First-principles data

1. CsCl-type iron monoaluminide, uniaxial [110] strain of +2%: HISS (remark: doubtful: the cells may be in different spin or electronic states, so their differences needn't come from the stated change) net magnetization 1.0 μB/atom
2. AgPu2Rb3Se6 (C2/m): r2SCAN+rVV10 net magnetization 0.0 μB/atom
3. CsAcMnTe3 (P21/m): r2SCAN+rVV10 net magnetization 0.0 μB/atom
4. Br8Ga2InU (P2/m): r2SCAN+rVV10 net magnetization 0.2 μB/atom
5. O8S2Te (C2/c): r2SCAN+rVV10 net magnetization 0.0 μB/atom
6. Rh2S6SiZn (R-3m): r2SCAN+rVV10 net magnetization 0.0 μB/atom
7. PaCl4 (protactinium tetrachloride) (I4_1/a): r2SCAN+rVV10 net magnetization 0.2 μB/atom
8. Mg4O5V (I4/m): r2SCAN (remark: not the ground state) net magnetization 0.3 μB/atom
9. MgNi6Sb (Pmm2): r2SCAN net magnetization 0.0 μB/atom
10. CrRh6V (P4/mmm): r2SCAN net magnetization 0.0 μB/atom
11. CoFe5Ga2 (Pbam): r2SCAN net magnetization 1.8 μB/atom
12. RaV2F6 (P-31m): r2SCAN+U net magnetization 0.0 μB/atom
13. CuPd2Ti3 (Cmmm): r2SCAN net magnetization 0.0 μB/atom
14. BN2Ta5 (R-3m): r2SCAN net magnetization 0.0 μB/atom
15. Sr3Fe2WO9 (C2/m): r2SCAN+U net magnetization 0.0 μB/atom
16. La5Zn4In (P4/mmm): r2SCAN net magnetization 0.0 μB/atom